[r2SCAN+rVV10] monoclinic Hg(AsF6)F (space group P21/c): E above hull = 0.0 meV/atom, cohesive energy of the solid = 3.22 eV/atom, mass density = 5.39 g cm⁻³, energy of formation including the spin-orbit interaction = -2.099 eV/atom
[r2SCAN+U] monoclinic Cs2Co3F8 (space group C2/m): μ0M = 0.45 T
[HSE06 + spin-orbit coupling] SrCuInS3 (space group P21/m): Seebeck coefficient α (undoped, direction of maximum σ, T = 900 K) = -111 uV/K, Seebeck coeff. (intrinsic, 2nd most conductive direction, 900 K) = -1001 uV/K, undoped Seebeck coefficient along the third-best conducting direction at 900 K = -968 uV/K
[LDA] monoclinic Ag2Al2TeS3 (space group C2): volume per atom = 22 A^3/atom
[r2SCAN+rVV10] GeS (100) deposited on MgCN2 (11-20): W_sep = 0.37 J/m2, minimum atom–atom distance between film and substrate = 2.87 Å, interface dipole (ID) = 0.09 eV
[r2SCAN with HSE06 band edges] calcium ferrite-type SrSc2O4, point defect Sc_i, under the most favorable growth conditions for the defect: defect formation energy ΔHD,q (q = +3, EF = EV) = -6.24 eV, defect formation energy ΔHD,q (q = +2, EF = EV) = -2.54 eV, defect formation energy ΔHD,q (q = 0, EF = EV) = 6.72 eV
[r²SCAN] rhombohedral Fe4Co8GaSi3 (space group R-3m): volume per atom = 11 A^3/atom
[HSE06 + spin-orbit coupling] hexagonal WSi2 (space group P6222), holes: largest ratio of power factor to scattering time at 300 K with a thermopower of at least 100 μV/K in magnitude = 8.7 ×10¹⁰ W/(m K² s), largest ratio of power factor to scattering time at 600 K with a thermopower of at least 100 μV/K in magnitude = 31 ×10¹⁰ W/(m K² s)
[r2SCAN+U] marsturite (NaCaMn3Si5O14(OH)): bulk modulus B0 = 105 GPa
[HSE] (001)-oriented triclinic ZnInGaTe3S surface (space group P1), a half-occupied layer of Ga termination above 2 Te, from the bulk band edges: surface electron affinity (EA) = 3.5 eV
[r2SCAN+rVV10] C7H11NO7 (space group P21): average QTAIM charge of C = 0.84 e, average QTAIM charge of H = 0.36 e, average QTAIM charge of O = -1.24 e, average QTAIM charge of N = -1.17 e
[r²SCAN] TaNi2Pt8 (space group C2/m): net magnetization = 0.2 Bohr magnetons per atom